1. lead thiosilicate in P21/c: DFT-r2SCAN avg. Bader charge (Pb) 1.13 e, avg. Bader charge (Si) 2.70 e, avg. Bader charge (S) -1.24 e
2. rutile tin dioxide, complex of a zinc substitutional on tin and interstitial hydrogen: PBE0 acceptor ionization energy (0/-1) 1.38 eV
3. NpBa2Li2S5 in C2/m: r2SCAN shifted to the HSE06 gap RI (long-wavelength limit) 2.21, high-frequency dielectric constant 4.86, real refractive index (589 nm) 2.31, long-wavelength birefringence 0.141, birefringence (λ = 589 nm) 0.170, direct absorption onset at α = 1 μm⁻¹ 2.75 eV
4. Mg4Se3S in Pm-3m, n-type carriers: r2SCAN + SOC absolute Seebeck coefficient S(T = 900 K) at doping level N = 1e+18 cm⁻³ -549 μV/K, absolute Seebeck coefficient S(T = 900 K) at doping level N = 1e+19 cm⁻³ -355 μV/K, absolute Seebeck coefficient S(T = 900 K) at doping level N = 1e+20 cm⁻³ -187 μV/K
5. terbium phosphate in I41/amd, vacancy on the oxygen sublattice: r2SCAN with HSE06 band edges (remark: further charges may be stable) zero-phonon line energy E_ZPL for capture of an electron by the defect with charge +2 4.90 eV, Franck–Condon relaxation energy on electron trapping by the +2 charge state 3.07 eV, mean phonon energy E_ph for capture of an electron by the +2 charge state 26 meV, Huang–Rhys factor S (lower bound, electron capture, q = +2) 119.4, classical energy barrier to non-radiative electron capture by the defect in charge state +2 0.27 eV, PL band maximum ħω_max for radiative capture of a CBM electron in charge state +2 1.83 eV
6. Mg2CdTe3 in Cc, holes: r2SCAN + SOC absolute Seebeck coefficient S(T = 900 K) at doping level N = 1e+18 cm⁻³ 677 μV/K, absolute Seebeck coefficient S(T = 900 K) at doping level N = 1e+19 cm⁻³ 479 μV/K, absolute Seebeck coefficient S(T = 900 K) at doping level N = 1e+20 cm⁻³ 284 μV/K, absolute Seebeck coefficient S(T = 900 K) at doping level N = 1e+21 cm⁻³ 111 μV/K
7. Sc2Te, slab cut parallel to the (100) plane, ~8 Å thick, outermost Sc replaced by Hf: DFT-HSE06 calculated E_gap 0.00 eV
8. GaMnMo2N in P4/mmm: DFT-r2SCAN Drude plasma energy ħΩ_p 4.53 eV, √⟨v_F²⟩ 4.51 ×10⁵ m/s, product of resistivity and mean free path 11.5 ×10⁻¹⁶ Ω m², minimum plasma frequency 3.80 eV, plasma frequency along the direction where it is highest 4.85 eV, resistivity × MFP along the best axis 10.6 ×10⁻¹⁶ Ω m²
9. MgScAlO4 in R3m: r2SCAN+rVV10 E_f -3.42 eV atom⁻¹
10. RhNaS2 in R-3m: DFT-HSE06 calculated smallest valence-to-conduction band gap at the same k-point 2.141 eV
11. Ir6NiCr5 in Immm: DFT-r2SCAN density of states at the Fermi level 0.80 per eV per atom
12. BeZnS2 in I-42d, n-type carriers: r2SCAN + SOC absolute Seebeck coefficient S(T = 900 K) at doping level N = 1e+18 cm⁻³ -569 μV/K, absolute Seebeck coefficient S(T = 900 K) at doping level N = 1e+19 cm⁻³ -374 μV/K, absolute Seebeck coefficient S(T = 900 K) at doping level N = 1e+20 cm⁻³ -205 μV/K, absolute Seebeck coefficient S(T = 900 K) at doping level N = 1e+21 cm⁻³ -92 μV/K
13. Np2CeCa3P6 in C2/m: DFT-r2SCAN E_f -1.45 eV atom⁻¹
14. Al5C3N in P63/mmc, silicon substitutional on nitrogen: r2SCAN with HSE06 band edges number of singly occupied orbitals in the +3 charge state 0.00, number of singly occupied orbitals in the +2 charge state 1, number of singly occupied orbitals in the +1 charge state 0.00, number of singly occupied orbitals in the 0 charge state 1, number of singly occupied orbitals in the -1 charge state 0.00
15. SiO2-SrO-B2O3-Al2O3 glass (molar ratio 66.3:19.4:8.6:5.7): DFT-r2SCAN (remark: a learned potential made the glass) static relative permittivity ε_r 5.702
16. CePaSi2O8 in I-4m2: DFT-HSE06 magnitude of the largest Ce magnetic moment within atomic spheres 0.93 μB